DFT results

Crystal	Space group	Method	Result
BiSbO2Br2	Imma	SevenNet-l3i5+D3(BJ) (machine-learned potential)	cell volume V (24 atoms) 489.2 Å³
Mg2EuAs2	P-3m1	DFT (PBEsol)	unit cell volume (Z = 1) 116.9 Å³; volume per atom 23.39 Å³
Ca2MgRh2	P4/mbm	SevenNet-0 (machine-learned potential)	cell volume 219.7 Å³; number of atoms in the cell 10; volume per atom 21.97 Å³
LiTaOsSi	F-43m	DFT-LDA	conventional cell volume 213.8 Å³; number of atoms in the cell 16
MgCuZn2	Cmmm	r2SCAN+D4	unit cell volume 114.8 Å³; number of formula units Z 2
Ca3HfMn2O9	P-3m1	DFT (PBEsol)	unit cell volume 167.9 Å³; number of atoms in the cell 15
WMoS2Se2	P3m1	PBE+D3(BJ)	unit-cell volume 111.1 Å³; number of formula units Z 1
HgNi8Co3(PO4)8	P1	r2SCAN+U	conventional cell volume 580.8 Å³; number of formula units Z 1
GeO2	Pbca	DFT (PBEsol)	volume of the conventional unit cell (Z = 8) 235.3 Å³
TaC	P63/mmc	r2SCAN+D3(BJ)-ATM	volume of the unit cell 51.83 Å³; number of atoms in the cell 4
cubic BaF2	Fm-3m	DFT (PBE)	unit cell volume 246.4 Å³; number of formula units Z 4
PdNb3S6	R-3	DFT (r2SCAN)	unit cell volume (hexagonal axes) 555.6 Å³; number of atoms in the cell 30